{"compound": "VMoN2", "space_group": "P-6m2", "system": "(11-20) surface plane, 7.0 Å thick film", "method": "HSE12s", "mean density of states in a window of roughly ±0.2 eV centred on EF [states/eV per atom]": 0.283}
{"compound": "TiCo4Al3", "space_group": "P4/mmm", "system": "(110) in-plane biaxial strain of +2.4%", "method": "r2SCAN+rVV10", "mean density of states in a window of roughly ±0.2 eV centred on EF [states/eV per atom]": 0.556}
{"compound": "Cu4Sb", "space_group": "I4/m", "method": "DFT-HSE06", "mean density of states in a window of roughly ±0.2 eV centred on EF [states/eV per atom]": 0.234}
{"compound": "Ti2Mo2N3", "space_group": "I4/mmm", "method": "OFR2", "mean density of states in a window of roughly ±0.2 eV centred on EF [states/eV per atom]": 0.387}
{"compound": "Sr2CuO2ClI", "space_group": "I4mm", "method": "DFT (LDA)", "mean density of states in a window of roughly ±0.2 eV centred on EF [states/eV per atom]": 0.150}
{"compound": "Ni2SSe2", "space_group": "R-3m", "system": "under an applied pressure of 1.5 GPa", "method": "rev-vdW-DF2", "mean density of states in a window of roughly ±0.2 eV centred on EF [states/eV per atom]": 0.612}
{"compound": "NbIr3", "space_group": "P6_3/mmc", "method": "HISS+SOC", "mean density of states in a window of roughly ±0.2 eV centred on EF [states/eV per atom]": 0.247}
{"compound": "V2Fe", "space_group": "P-3m1", "method": "WC", "mean density of states in a window of roughly ±0.2 eV centred on EF [states/eV per atom]": 0.608}
{"compound": "Ta2Ru4NiPt", "space_group": "P4/mmm", "system": "cell parameters taken from Ta2Ru4CoNi", "method": "DFT-PBEsol", "mean density of states in a window of roughly ±0.2 eV centred on EF [states/eV per atom]": 0.780}
{"compound": "TaSiGe", "space_group": "P3_212", "method": "LAK", "mean density of states in a window of roughly ±0.2 eV centred on EF [states/eV per atom]": 0.318}
{"compound": "Ir7Ni2", "space_group": "P-31m", "method": "rVV10", "mean density of states in a window of roughly ±0.2 eV centred on EF [states/eV per atom]": 1.239}
{"compound": "ordered Hf0.5Ti0.5N", "space_group": "P-3m1", "method": "DFT-PBEsol", "mean density of states in a window of roughly ±0.2 eV centred on EF [states/eV per atom]": 0.322, "Hill-averaged shear modulus GH [GPa]": 155.4, "Hill Young's modulus EH [GPa]": 393.3, "c11 [GPa]": 543.4, "c12 [GPa]": 152.4, "c13 [GPa]": 129.5}